First-principles data

| compound | space group | theory | other spins edge below the valence band top [eV] | other spins edge above the conduction band bottom [eV] |
|---|---|---|---|---|
| AcCrO6Pu | P-31c, No. 163 | r²SCAN+U | 1.02 | 0.89 |
| TlAgPuBr5 | C2/c | r²SCAN+U | 0.42 | 1.69 |
| CrF6MnRb | P312, No. 149 | r²SCAN+U | 2.98 | 0.91 |
| brackebuschite (HMnO9Pb2V2) | - | r²SCAN+U | 0.66 | 1.27 |
| Tutton salt Tl2Ni(SeO4)2·6H2O | - | r²SCAN+U | 0.11 | 0.04 |
| Ac6O12Pu | R-3, No. 148 | r²SCAN+U | 0.29 | 0.73 |
| Al2EuMg2N4 | Cm, No. 8 | r²SCAN | 2.52 | 0.67 |
| NpO6PtSr | P-31c, No. 163 | r²SCAN | 0.03 | 0.09 |
| BrCl6Rb2U | P1, No. 1 | r²SCAN+U | 0.02 | 0.49 |
| KMnO5Pa | C2/c, No. 15 | r²SCAN+U | 1.41 | 1.54 |
| C14H30CuN8O2S2 | P-1, No. 2 | r²SCAN+rVV10 | 0.51 | 2.77 |
| Na3Te6Ti2V | C2/m, No. 12 | r²SCAN+rVV10 | 0.06 | 0.25 |
| CaCoO10Si4 | Ccce, No. 68 | r²SCAN+U | 0.33 | 0.79 |
| MnFeCrO4 | P4122 | r²SCAN+U | 0.91 | 1.69 |
| KCrS2 | R-3m | r²SCAN | 0.17 | 0.28 |
| CoU2F10·8H2O | P21/c, No. 14 | r²SCAN+U+rVV10 | 0.00 | 0.00 |
| AgBr6CeK2 | P21/c, No. 14 | r²SCAN+U | 0.68 | 0.84 |
| GdNa9S12Si4 | C2, No. 5 | r²SCAN | 0.01 | 0.47 |
| Rb3Ca2US6 | C2/m | r²SCAN+rVV10 | 0.69 | 0.40 |
| O8P2Rb2V | Pnma, No. 62 | r²SCAN+U | 1.49 | 0.71 |
| PuRbSe3Sn | P21/m, No. 11 | r²SCAN+rVV10 | 0.58 | 0.12 |
| CaNa2O9P2V | Pnma, No. 62 | r²SCAN+U | 1.09 | 0.77 |
| Zn3Ni2Mn4O12 | C2/c | r²SCAN+U | 0.67 | 1.31 |
| Eu3P6O6N8 | P-3 | r²SCAN | 3.50 | 0.42 |
| Ac3Na4NpS8 | R-3m, No. 166 | r²SCAN+rVV10 | 1.62 | 0.17 |
| F12K6Rh | P-1, No. 2 | r²SCAN | 0.27 | 2.26 |
| FI3Pu2 | C2/m, No. 12 | r²SCAN+rVV10 | 2.96 | 0.75 |
| CeK3Np2Te6 | C2/m, No. 12 | r²SCAN+rVV10 | 0.91 | 0.33 |
| C32H28Cu2N4O12 | P-1, No. 2 | r²SCAN+rVV10 | 0.09 | 1.14 |
| C13H9CoN5O5 | C2/c, No. 15 | r²SCAN+rVV10 | 0.18 | 0.52 |
| Pm3FeO6 | Cmc21 | r²SCAN+U | 0.24 | 1.25 |
| Np3O12TeTl2 | P-1, No. 2 | r²SCAN+U | 0.89 | 0.14 |